Simulation summary

| Formula | Symmetry | Method | Remark | Result |
|---|---|---|---|---|
| Sc2Pd7Au3 | No. 69 | r²SCAN | - | formation energy relative to the convex hull 49 meV/atom; atomisation energy per atom 4.51 eV atom⁻¹; total density of states (TDOS) at E_F 0.31 per eV per atom; bare Sommerfeld coefficient 8.8 mJ/(mol K²); theoretical density 12.22 g/cm3; E_form (SOC) -0.598 eV atom⁻¹ |
| Pt3Cd | No. 65 | r²SCAN | - | formation energy relative to the convex hull 0.0 meV/atom; atomisation energy per atom 4.77 eV atom⁻¹; total density of states (TDOS) at E_F 0.80 per eV per atom; bare Sommerfeld coefficient 7.56 mJ/(mol K²); theoretical density 18.1 g/cm3; E_form (SOC) -0.217 eV atom⁻¹ |
| Be2GeO4 | No. 58 | r2SCAN, quasi-harmonic to first order, at constant pressure, with the electrons' part, if any | - | r2SCAN isobaric heat capacity at 300 K 106.4 J/(mol K) |
| Nb6WGa | No. 200 | r²SCAN | - | formation energy relative to the convex hull 9 meV/atom; atomisation energy per atom 6.32 eV atom⁻¹; total density of states (TDOS) at E_F 0.66 per eV per atom; bare Sommerfeld coefficient 12.56 mJ/(mol K²); theoretical density 9.66 g/cm3; E_form (SOC) -0.144 eV atom⁻¹ |
| Cu2TiTe3 | No. 11 | PBEsol+DMFT | doubtful: the k-mesh, or the interpolation on it, may be too coarse | electronic specific heat coefficient 2.418 mJ/(mol K²) |
| kesterite copper magnesium tin selenide (Cu2MgSnSe4) | - | r²SCAN | - | S_vib(50 K) 44.8 J/(mol K); S_vib(100 K) 116.8 J/(mol K); S_vib(200 K) 227.2 J/(mol K); S_vib(298 K) 300.8 J/(mol K); S_vib(600 K) 436.8 J/(mol K); S_vib(1000 K) 537.6 J/(mol K) |
| Ag3Ge | No. 221 | r²SCAN | - | lowest zone-center optical phonon frequency (negative if imaginary) 80.63 cm⁻¹; mean coefficient of linear thermal expansion at T = 300 K 23.92 ppm/K; average Grüneisen parameter at 300 K 2.960; heat capacity at 300 K under constant pressure 105.00 J/(mol K); entropy S at T = 298.15 K 186.36 J/(mol K) |
| Sm2O2Te | No. 139 | r²SCAN | - | isochoric molar heat capacity at 50 K 36.5 J/(mol K); isochoric molar heat capacity at 100 K 65.0 J/(mol K); isochoric molar heat capacity at 200 K 94.5 J/(mol K); isochoric molar heat capacity at 298 K 108.0 J/(mol K); isochoric molar heat capacity at 600 K 120.0 J/(mol K); isochoric molar heat capacity at 1000 K 123.0 J/(mol K) |
| Mg2Cu6Sb5 | No. 139 | r²SCAN | - | formation energy relative to the convex hull 250 meV/atom; atomisation energy per atom 2.94 eV atom⁻¹; total density of states (TDOS) at E_F 0.42 per eV per atom; bare Sommerfeld coefficient 12.7 mJ/(mol K²); theoretical density 6.19 g/cm3; E_form (SOC) 0.096 eV atom⁻¹ |
| La2NiSb | Amm2 | PBEsol+DMFT | - | electronic specific heat coefficient 12.560 mJ/(mol K²) |
| PdSnAs | No. 14 | r²SCAN | - | formation energy relative to the convex hull 13 meV/atom; atomisation energy per atom 3.75 eV atom⁻¹; total density of states (TDOS) at E_F 0.17 per eV per atom; bare Sommerfeld coefficient 1.20 mJ/(mol K²); theoretical density 8.11 g/cm3; E_form (SOC) -0.340 eV atom⁻¹ |
| PdSn2 with 4/8 of the Pd sublattice occupied by Ag and 8/16 of the Sn sublattice by Pb | - | r²SCAN | it fails the test of stability | excess volume relative to the pure elements -1.61 %; heat of formation -0.1406 eV/atom; reaction energy for formation from competing phases 0.0690 eV/atom |
| Mg6Ni16Si7 | No. 225 | r²SCAN | - | isochoric molar heat capacity at 50 K 87 J/(mol K); isochoric molar heat capacity at 100 K 322 J/(mol K); isochoric molar heat capacity at 200 K 563 J/(mol K); isochoric molar heat capacity at 298 K 641 J/(mol K); isochoric molar heat capacity at 600 K 702 J/(mol K); isochoric molar heat capacity at 1000 K 716 J/(mol K) |
| Mg2Ga4Sn | P-1 | r²SCAN | - | formation energy relative to the convex hull 111 meV/atom; atomisation energy per atom 2.60 eV atom⁻¹; total density of states (TDOS) at E_F 0.28 per eV per atom; bare Sommerfeld coefficient 4.69 mJ/(mol K²); theoretical density 5.15 g/cm3; E_form (SOC) -0.021 eV atom⁻¹ |
| amorphous Zn77Ge13W10 oxide | - | r2SCAN+rVV10 | a learned potential made the glass | vibrational entropy (300 K) 2.72 k_B per atom; ZPE 64.0 meV/atom |
| molybdenum monoarsenide (MoAs) | No. 187 | PBEsol+DMFT | - | electronic specific heat coefficient 2.424 mJ/(mol K²) |